Crystal; Space group; System; Theory; Result
D022 vanadium trialuminide; I4/mmm; -; r²SCAN; "density of electronic states g(E) within roughly 0.2 eV on either side of the Fermi level 0.214 states/eV per atom; Fermi-surface average of vF 2.033 10⁵ m/s"
Zn5Ge; C2/m; same cell size and shape as Pd5Ge; optB88-vdW; density of electronic states g(E) within roughly 0.2 eV on either side of the Fermi level 0.313 states/eV per atom
YPt2In; Fm-3m; -; GGA-PBEsol; "density of electronic states g(E) within roughly 0.2 eV on either side of the Fermi level 0.441 states/eV per atom; Fermi-surface average of vF 8.316 10⁵ m/s; Hill shear modulus 24.79 GPa; Young's modulus (Voigt–Reuss–Hill average) 70.23 GPa; elastic modulus C11 155.9 GPa; elastic modulus C12 131.6 GPa"
Ti4GeC2S; P-6m2; same cell size and shape as Hf4GeC2S; GGA-PBEsol; density of electronic states g(E) within roughly 0.2 eV on either side of the Fermi level 0.501 states/eV per atom